First-principles data

RbRh(SO4)2 (C2/m) by r2SCAN meta-GGA -> n(Rb 4p) per atom summed over filled states 6.0, mean energy of the filled rubidium 4p states measured from the valence band edge -9.15 eV, n(Rh 4d) per atom summed over filled states 7.3, mean energy of the filled rhodium 4d states measured from the valence band edge -2.15 eV, n(S 3p) per atom summed over filled states 1.2, mean energy of the filled sulfur 3p states measured from the valence band edge -7.44 eV
CsCl-type strontium telluride (Pm-3m) by r2SCAN+rVV10 -> bulk/shear modulus ratio 2.46, compressional wave velocity 3.40 km/s, shear wave velocity 1.75 km/s, average sound velocity 1.96 km/s, θ_D 181 K, κ_min 0.37 W/(m·K)
Ag2Ga2Te3S (C2), (11-1) surface, ending in AgTe over Ga, from the bulk band edges by HSE06 hybrid DFT -> surface IP 5.6 eV
BaB2Se6 (Cmce), B vacancy by r2SCAN with HSE06 band edges (remark: further charges may be stable) -> number of unpaired electrons (q = +1) 0.00, number of unpaired electrons (q = 0) 1, number of unpaired electrons (q = -1) 0.00
Rb6(PF6)F6 (R-3) by r2SCAN meta-GGA -> E_above_hull 77 meV per atom, cohesive energy per atom 3.70 eV per atom, ρ 2.85 g/cm^3
Li2Sr6Cr2ON8 (P-1), positive charge carriers (holes) by r2SCAN with spin–orbit coupling -> peak thermoelectric power factor per relaxation time at 300 K 14 ×10¹⁰ W/(m K² s), peak thermoelectric power factor per relaxation time at 600 K 19 ×10¹⁰ W/(m K² s), peak thermoelectric power factor per relaxation time at 900 K 21 ×10¹⁰ W/(m K² s)
MgZnCuInS4 (I-4) by r2SCAN-L -> volume 21 Å³/atom
CaAg2SnSe4 (I-42m) by HSE06 hybrid DFT -> calculated smallest direct gap 1.569 eV
Sr3Al2Ge2 (Immm) by r2SCAN meta-GGA -> formation energy from the elements -0.6 eV per atom
Fe3Ir (Pmmn) by r2SCAN meta-GGA -> Fermi-level DOS including spin-orbit effects 0.69 per eV per atom, binding energy per atom relative to free atoms (SOC included) 5.06 eV per atom
Sr2CaAu (Pnma), (1 0 0) surface, 11.9 Å film by HSE06 hybrid DFT -> mean density of states in a window of roughly ±0.2 eV centred on E_F 0.709 states/eV per atom
LaYB2O6 (P-1), temperature: 300 by Boltzmann equation in PET-MAD, on a structure that the potential relaxed and DFT didn't -> mean LTC at 300 K (phonon Boltzmann equation, machine-learned force field) 1.02 W/(m·K), highest principal lattice thermal conductivity at 300 K from the Peierls–Boltzmann equation with a machine-learned force field 1.19 W/(m·K), lowest principal lattice thermal conductivity (LTC) at 300 K from a phonon BTE calculation with a machine learning potential (MLP) 0.77 W/(m·K), highest-to-lowest directional ratio of lattice thermal conductivity κ_l at 300 K obtained by solving the BTE with a machine learning potential (MLP) 1.55, direction-averaged LTC in the isotopically pure limit at 300 K (MLP-based phonon BTE) 1.03 W/(m·K), average phonon linewidth as a percentage of frequency at 300 K from a BTE calculation with a machine learning potential (MLP) 6.45 %
Lu3(SeO3)4F (P63) by r2SCAN meta-GGA -> average on-site harmonic force constant for lutetium 232 N/m, average on-site harmonic force constant for selenium 567 N/m, average on-site harmonic force constant for oxygen 236 N/m, average on-site harmonic force constant for fluorine 110 N/m
PdP2O6(210) (Pmna)/germanium(100) (Fd-3m) interface by r2SCAN+rVV10 -> shortest interfacial contact distance 1.88 Å, interface dipole potential step ΔV 2.57 eV
chalcopyrite zinc germanium arsenide (I-42d), +2.4% uniaxial strain along [100], other dimensions held by r2SCAN meta-GGA -> strain energy 4.359 meV per atom, axial stress under uniaxial loading (tensile positive) 2.561 GPa
In4Sb2S9 (P-3c1) by r2SCAN meta-GGA -> volume 23 Å³/atom
C11H17NO3 (P1) by r2SCAN+D3(BJ) -> lattice constant a 5.795 Å, cell length b 6.416 Å, c-axis lattice parameter 8.274 Å, ρ 1.308 g/cm^3, avg. NN distance r_NN 1.155 Å
Ca3Pd (Pnma) by HSE06 hybrid DFT (remark: doubtful: it includes the strain energy of another functional's geometry) -> formation energy from the elements -0.5 eV per atom
barium monosilicide (Cmcm) by WC -> mean density of states in a window of roughly ±0.2 eV centred on E_F 0.346 states/eV per atom
La2Cu3Ga4Sn (P-4m2) by r2SCAN meta-GGA -> formation energy from the elements -0.5 eV per atom
BaMgSnAs2 (Cmc21) by r2SCAN+rVV10 -> calculated minimum direct band gap with spin-orbit coupling 1.26 eV
Ti10Ga3As3 (P-62m) by r2SCAN meta-GGA -> electric field gradient V_zz at Ga 6.59 ×10²¹ V/m², (V_xx − V_yy)/V_zz at the Ga site 0.66, magnitude of the Ga quadrupole coupling constant 27.2 MHz, highest Ga NQR frequency 14.6 MHz, electric field gradient V_zz at As 6.97 ×10²¹ V/m², (V_xx − V_yy)/V_zz at the As site 0.79
RbAuSe2 (P4/mbm) by r2SCAN+rVV10 -> bulk modulus K 27 GPa
CaLa2YSe4 (P2/m) by r2SCAN+rVV10 -> Drude plasma frequency 4.11 eV, root mean square (RMS) electron velocity on the Fermi surface 6.15 ×10⁵ m/s, ρ_0λ product 18.9 ×10⁻¹⁶ Ω m², lowest plasma frequency ω_p 3.94 eV, largest principal value of ω_p 4.33 eV, figure of merit ρλ along the optimal transport axis 17.5 ×10⁻¹⁶ Ω m²